When CuBF<sub>5</sub> (space group No. 14) is calculated with harmonic phonons (r²SCAN+U+rVV10, with PBEsol+U's Born charges), the ratio of the lowest phonon gap's upper edge to its lower (1 if there is no gap) by r2SCAN+U is 1.19, the zero-point energy by r2SCAN+U is 76.8 meV per atom, the vibrational entropy at 298 K by r2SCAN+U is 148.4 J/(mol K) and the harmonic heat capacity at 298 K by r2SCAN+U is 125.3 J/(mol K).
When amorphous 75HfO<sub>2</sub>·25Y<sub>2</sub>O<sub>3</sub> is calculated with r²SCAN+rVV10 (remark: a learned potential made the glass), the vibrational entropy at 300 K is 2.54 k_B per atom and the zero-point energy is 64.0 meV/atom.
We ran PBEsol+DMFT on Pd<sub>2</sub>Cr<sub>3</sub>V<sub>3</sub> (space group No. 155) and found that its electronic heat capacity coefficient γ is 61.400 mJ/(mol K²).
We ran r²SCAN on NaCl-type ScS and found that its isochoric heat capacity (50 K) is 8.4 J/(mol K), its isochoric heat capacity (100 K) is 24.2 J/(mol K), its isochoric heat capacity (200 K) is 39.8 J/(mol K), its isochoric heat capacity (298 K) is 44.8 J/(mol K), its isochoric heat capacity (600 K) is 48.6 J/(mol K) and its isochoric heat capacity (1000 K) is 49.4 J/(mol K).